Computed values

1. SnNiZr half-Heusler: r²SCAN+rVV10 conventional cell volume (Z = 4) 226.3 Å³
2. MgHgSe2 [P-4m2]: MS0 conventional cell volume 110.7 Å³, number of formula units Z 1
3. tetragonal AgIr2Cd2Mg [No. 107]: DFT (PBEsol) conventional cell volume 392.5 Å³, number of formula units Z 4, volume per atom 16.35 Å³
4. hexagonal MoZr5N6 [No. 187]: DFT (PBEsol) conventional cell volume (Z = 1) 137.0 Å³
5. HfTiNi8 [P4/m]: HSE06 hybrid DFT conventional cell volume 118.0 Å³, number of atoms in the cell 10
6. trigonal Rh12Sc2Si7 [No. 147]: r2SCAN meta-GGA conventional cell volume 301.8 Å³, number of atoms in the cell 21
7. tetragonal Ir4Fe [No. 87]: r2SCAN meta-GGA (remark: not the ground state) conventional cell volume (Z = 2) 138.9 Å³, volume per atom 13.89 Å³
8. CuAu I: r2SCAN meta-GGA conventional cell volume (Z = 1) 29.06 Å³
9. orthorhombic Sn8AuCo [No. 21]: optB86b-vdW conventional cell volume (Z = 2) 477.1 Å³, volume per atom 23.85 Å³
10. orthorhombic Bi2GaAlO8 [No. 71]: MACE-MPA-0 (machine-learned potential) conventional cell volume 290.4 Å³, number of formula units Z 2
11. C6H14F2N2O10Sn2 [P-1]: rVV10 conventional cell volume 347.9 Å³, number of atoms in the cell 36
12. trigonal ScGe2SbSe5 [No. 156]: rVV10 conventional cell volume 226.2 Å³, number of atoms in the cell 9, volume per atom 25.13 Å³